Q: What does PBE0 give for rock salt barium sulphide?
A: The computed lowest direct bandgap is 4.064 eV.
Experiment gives it a smallest direct gap of 3.94 eV (NaCl type, single crystal, 2 K, direct gap at X point).

Task: estimate the SCAN result for 3C-silicon carbide (No. 216) (P = 5 GPa).
Answer: computed lowest direct bandgap 5.093 eV
As measured, SiC (cubic, F-43m) at ambient pressure has a smallest direct gap of 6.0 eV (300 K).